Computed values

CuAlCr4S8 in F-43m was studied in DFT (r2SCAN), where its gravimetric heat capacity at constant volume (298 K) equals 0.546 J g⁻¹ K⁻¹.